Calculated properties

According to r2SCAN+rVV10, Cs2Nb3Cl9 (C2/m) has a cell volume V (Z = 4) of 1554 Å³ and a volume per atom of 27.75 Å³.
At the r²SCAN level, ZrTiS$_{4}$ (C2/m, #12) shows a unit-cell volume of 532.6 Å³, a number of formula units Z of 4 and a volume per atom of 22.19 Å³.
At the HSE06 level, Ti2W2Cu3 (P3m1) shows a unit cell volume of 98.70 Å³ and a number of formula units Z of 1.
According to GGA-PBEsol, Ca2CrNbO6 (P21/c) has a conventional cell volume of 224.8 Å³ and a number of formula units Z of 2.
At the PET-OMAD-S (machine-learned potential) level, ScHfAg (Pnma, #62) shows a conventional cell volume of 242.1 Å³ and a number of formula units Z of 4.
According to r²SCAN, NiZrO$_{3}$ (R$\bar{3}$, #148) has a unit cell volume (hexagonal axes, Z = 6) of 340.6 Å³ and a volume per atom of 11.35 Å³.
According to MACE-MPA-0+D3(BJ) (machine-learned potential), CdI2-type YbI$_{2}$ (P$\bar{3}$m1, #164) has a volume of the unit cell (Z = 1) of 117.9 Å³.
According to r²SCAN, chalcopyrite MgSiP$_{2}$ has a unit cell volume (16 atoms) of 332.8 Å³.
According to r²SCAN, Y$_{6}$AgIn$_{5}$ (Cmmm, #65) has a cell volume V of 627.6 Å³ and a number of atoms in the cell of 24.
At the PET-OMat-S (machine-learned potential) level, Ni$_{3}$Sn$_{2}$Bi (Cmcm, #63) shows a cell volume V of 434.0 Å³ and a number of atoms in the cell of 24.
At the LDA level, WPt2S2Se4 (P3m1) (remark: doubtful: it relaxed to a cell whose proportions differ from the given one's by over 8%) shows a volume of the conventional unit cell of 170.5 Å³ and a number of formula units Z of 1.
According to optB88-vdW, Y$_{3}$AlN$_{4}$ (Cm, #8) has a cell volume V of 254.8 Å³, a number of formula units Z of 2 and a volume per atom of 15.93 Å³.